Computed values

Q: What does GGA-PBEsol give for the (001) facet of FeTi₂O₅ (space group Cmcm) (20.0 Å thick film)?
A: The surface formation energy is 1.14 J m-2.

Task: estimate the r2SCAN+rVV10 result for NaTl₃Np₂Te₆ (space group C2/m).
Answer: maximum spin moment within an atomic sphere 3.35 μ_B

Q: What does PBE0 give for the Mg(Si)–Al(Si) pair in quartz (SiO₂) (space group P3₂21)?
A: The E(-1/-2) - E_VBM is 3.75 eV.

Q: What does r²SCAN give for a self-trapped electron polaron in SrSnTeO₆ (space group P312)?
A: The E_ST is 0.21 eV, the trap level below the conduction band edge is 1.64 eV and the distortion energy E_dist is 1.43 eV.